crystal, symmetry, case, method, result
TiWCo5RhAl4, "Pmmm, no. 47", -, r²SCAN, density of states within about 0.4 eV of the Fermi level 0.370 states/eV per atom; spin polarisation near the Fermi level 47.31 %; largest spin moment on one atom 1.100 μB
AgCuIn2Bi2, "F222, no. 22", "neutral Bi_Ag, supercell of 36 atoms", GGA-PBEsol, density of states within about 0.4 eV of the Fermi level 0.378 states/eV per atom